Task: estimate the PET-MAD-S 1.6+D3(BJ) (machine-learned potential) result for WMoSe$_3$Te [No. 26].
Answer: unit-cell volume 263.0 Å³, number of formula units Z 2 and volume per atom 21.92 Å³

Q: What does DFT (r2SCAN) give for Ag$_3$Te [No. 221]?
A: The cell volume V is 80.47 Å³, the number of atoms in the cell is 4 and the volume per atom is 20.12 Å³.

Task: estimate the DFT (r2SCAN) result for AcPt2Si2 [I4/mmm].
Answer: unit cell volume 196.1 Å³, number of formula units Z 2 and volume per atom 19.61 Å³

Q: What does r2SCAN+rVV10 give for LiAgGe2Te3 [R3m]?
A: The cell volume (hexagonal axes) is 525.4 Å³ and the number of atoms in the cell is 21.

Task: estimate the GFN1-xTB (tight binding) result for Ga5PAs4 [R3m].
Answer: cell volume (hexagonal axes) 710.6 Å³, number of atoms in the cell 30 and volume per atom 23.69 Å³

Task: estimate the DFT (r2SCAN) result for Ca$_2$MgMoO$_6$ [No. 14].
Answer: conventional cell volume 229.4 Å³ and number of atoms in the cell 20

Task: estimate the rev-vdW-DF2 result for AlP$_2$N$_3$ [No. 164].
Answer: volume of the unit cell (Z = 2) 149.3 Å³

Task: estimate the PBEsol+D3 result for CaCdZnS3 [P3m1].
Answer: cell volume V (Z = 1) 144.8 Å³

Task: estimate the DFT-PBEsol result for PtSTe [No. 8].
Answer: conventional cell volume 384.2 Å³ and number of formula units Z 6

Task: estimate the PET-MAD-S 1.6 (machine-learned potential) result for BaMgCdPAs [No. 36].
Answer: unit cell volume (Z = 4) 505.5 Å³

Task: estimate the DFT-PBEsol result for antiperovskite Ni$_3$GaC.
Answer: volume of the conventional unit cell 52.12 Å³ and number of formula units Z 1

Q: What does DFT-PBE give for LiCrSe$_2$ [No. 227]?
A: The unit-cell volume (Z = 16) is 1187 Å³.